At the r²SCAN level, Cu9S8 (Fm-3m) shows a CIE L* of 60, a CIELAB red-green coordinate a* of 2, a b* value of 16 and a C* (CIELAB color) of 16. At the r²SCAN level, Ag₂SnZr (P4/mmm) shows a CIE L* of 72, a CIELAB red-green coordinate a* of 0.00, a b* value of -1 and a C* (CIELAB color) of 1. According to r2SCAN+rVV10, As₂La₆PTe₃ (C2/m) has a CIE L* of 59, a CIELAB red-green coordinate a* of -7, a b* value of -3 and a C* (CIELAB color) of 7. According to r²SCAN, Ca₃Ge₃Rh (Cmcm) has a CIE L* of 77, a CIELAB red-green coordinate a* of -3, a b* value of 8 and a C* (CIELAB color) of 9. According to r2SCAN+rVV10, Au₂SbSr₂ (C2/m) has a CIE L* of 71, a CIELAB red-green coordinate a* of 1, a b* value of -4 and a C* (CIELAB color) of 4. According to r²SCAN, SrAgGa (P63/mmc) has a CIE L* of 84, a CIELAB red-green coordinate a* of 2, a b* value of 2 and a C* (CIELAB color) of 2. According to r²SCAN, Y4Ga6Al7 (Im-3m) has a CIE L* of 87, a CIELAB red-green coordinate a* of 0.00, a b* value of 2 and a C* (CIELAB color) of 2. At the r²SCAN level, MoRh₄W (C2/m) shows a CIE L* of 84, a CIELAB red-green coordinate a* of 3, a b* value of -4 and a C* (CIELAB color) of 5. According to r²SCAN, V3Fe5 (Im-3m) has a CIE L* of 77, a CIELAB red-green coordinate a* of 2, a b* value of -1 and a C* (CIELAB color) of 2. At the r2SCAN+rVV10 level, AgTe2Se4 (P-1) shows a CIE L* of 80, a CIELAB red-green coordinate a* of -2, a b* value of -2 and a C* (CIELAB color) of 3. According to r²SCAN, CuNiSe₄ (C2/m) has a CIE L* of 87, a CIELAB red-green coordinate a* of -1, a b* value of 6 and a C* (CIELAB color) of 6. According to r²SCAN, YbZn11 (I41/amd) has a CIE L* of 88, a CIELAB red-green coordinate a* of -2, a b* value of -1 and a C* (CIELAB color) of 3. At the r²SCAN level, Nb12Pd3In (Pmmm) shows a CIE L* of 85, a CIELAB red-green coordinate a* of 0.00, a b* value of 0.00 and a C* (CIELAB color) of 0.00. According to r2SCAN+rVV10, MgNi2Bi4 (Cmcm) has a CIE L* of 78, a CIELAB red-green coordinate a* of -2, a b* value of 1 and a C* (CIELAB color) of 2. According to r²SCAN, GdRuSi (P4/nmm) has a CIE L* of 73, a CIELAB red-green coordinate a* of -3, a b* value of 6 and a C* (CIELAB color) of 6. At the r²SCAN level, Ca₂RuSn₃ (P6₃/mmc) shows a CIE L* of 81, a CIELAB red-green coordinate a* of 0.00, a b* value of 3 and a C* (CIELAB color) of 3.